DFT results

r²SCAN+rVV10 gives NaNi₂AlO₆ in P312 a cell volume V of 111.7 Å³ and a number of formula units Z of 1.